[r2SCAN+rVV10] C16H8O3 in P2_12_12_1, #19: electron effective mass = 2.32 m_0
[DFT (PBEsol)] InN2Sc in R-3m, #166: electron effective mass = 0.69 m_0
[r2SCAN+rVV10] PbHg2S2I2 in P4/mbm: electron effective mass = 0.31 m_0
[DFT (PBEsol)] Al5As3Se3 in Pmm2, #25, pressure: 0.5 GPa: electron effective mass = 0.30 m_0
[r2SCAN+rVV10] C7ClF4N in Pca2_1, #29: electron effective mass = 3.90 m_0
[r2SCAN meta-GGA] La2O6RhSr in P2_1/c, #14: electron effective mass = 19.00 m_0
[vdW-DF-cx] KLaPbSeTe2 in Cmcm, #63: electron effective mass = 1.43 m_0
[r2SCAN+rVV10] C14H12Cl2N2O2Os in C2/c: electron effective mass = 2.40 m_0
[r2SCAN+rVV10] SbOBr in C2/m: electron effective mass = 0.46 m_0
[r2SCAN meta-GGA] AsHSr in R3m, #160: electron effective mass = 0.39 m_0
[WC] CsRbTe in P4/nmm, #129: electron effective mass = 0.27 m_0
[r2SCAN+rVV10] CdCsLaS3 in Cmcm, #63: electron effective mass = 0.38 m_0
[r2SCAN+D3(BJ)] C2HgN2Se2 in P2_1/c, #14: electron effective mass = 1.05 m_0
[r2SCAN+D3(BJ)-ATM] N6TiZn3Zr2 in P31m, #157 (remark: doubtful): electron effective mass = 1.57 m_0
[r2SCAN+rVV10] Cl6INb3Se in P3m1, #156: electron effective mass = 3.70 m_0
[r2SCAN meta-GGA] CaTi2O5 in Pmmn: electron effective mass = 1.30 m_0